1. LaCu3P2 in C2/m: DFT (r2SCAN) Im ε_inter at ħω = 0.5 eV 19, Im ε_inter at ħω = 0.75 eV 20, Im ε_inter at ħω = 1 eV 22, Im ε_inter at ħω = 1.25 eV 18, Im ε_inter at ħω = 1.5 eV 15, Im ε_inter at ħω = 2 eV 17
2. BeGa2I4 in Cm: r2SCAN+rVV10 number of 4s electrons per gallium atom in filled states 1.9, band center ε_4s − E_VBM of occupied Ga states -3.57 eV, number of 4p electrons per gallium atom in filled states 1.1, number of 5p electrons per iodine atom in filled states 5.1, band center ε_5p − E_VBM of occupied I states -2.03 eV
3. U3O8 in Cmmm, started as C222: OFR2 largest local magnetic moment (spin contribution) 0.762 Bohr magnetons, energy per atom referenced to the Cmmm structure 0.00 meV atom⁻¹
4. Ti3PS3 in I4_132: DFT (r2SCAN) elastic constant C11 208 GPa, elastic constant C12 28.8 GPa, elastic constant C44 50.3 GPa
5. CaAgAl in P-62m: DFT (r2SCAN) electronic DOS at the Fermi energy 0.47 per eV per atom
6. Cs2UO2Cl4 in C2/m, +1.5% biaxial strain in the (001) plane: DFT (r2SCAN) ε(0) 6.2
7. Hg2Cd2Se3Te in P-4m2: PET-OMat-S (machine-learned potential) Hill shear modulus 14.62 GPa, Young's modulus (Voigt–Reuss–Hill average) 39.15 GPa, C11 65.19 GPa, C12 22.09 GPa, C13 34.73 GPa, C33 50.77 GPa
8. SrRh3Ga2 in P6/mmm: DFT (r2SCAN) elastic constant C11 203 GPa, elastic constant C12 67.4 GPa, elastic constant C13 111 GPa, elastic constant C33 238 GPa, elastic constant C44 73.7 GPa
9. Ba2CaAg2 in P4/mbm: DFT (r2SCAN) formation energy per atom -0.22 eV/atom
10. Na2CaMgSb2 in Pmc21: r2SCAN+rVV10 volume 27.6 Å³ per atom
11. CuAu-ordered GaAlN2 in P-4m2, Mg on Ga's site: DD-RSH-CAM (remark: further charges may be stable) (0/−1) level relative to the valence band maximum 1.04 eV, (0/−1) level's depth below the conduction band minimum 3.76 eV
12. ordered Na2Ba0.25Sr0.75 in P3m1: DFT (r2SCAN) electric field gradient V_zz at Ba -0.25 ×10²¹ V/m², EFG asymmetry parameter η at the Ba site 0.00, size of the Ba NMR quadrupolar coupling C_Q 1.41 MHz, highest pure quadrupole resonance frequency of barium 0.704 MHz
13. BaZrO3 in R-3c: hybrid DFT (HSE06) high-frequency dielectric constant 4.24, refractive index (RI) 2.06, birefringence Δn 0.001, reflectance in the transparent region below the gap 0.120, electronic polarizability 9.22 Å³ per formula unit; vs measured: BaZrO3 (Pm-3m): electronic permittivity = 4
14. Zr3Ru in P4/mmm: DFT (r2SCAN) Zr 4d contribution to N(E_F) in states per eV per Zr atom 0.83, Ru 4d contribution to N(E_F) in states per eV per Ru atom 0.43
15. Ti5Ru6As in Immm: DFT (r2SCAN) volume 14.2 Å³ per atom
16. Co2Al in Cmmm: DFT (r2SCAN) Im ε_inter at ħω = 0.5 eV 45, Im ε_inter at ħω = 0.75 eV 20, Im ε_inter at ħω = 1 eV 20, Im ε_inter at ħω = 1.25 eV 25, Im ε_inter at ħω = 1.5 eV 29, Im ε_inter at ħω = 2 eV 14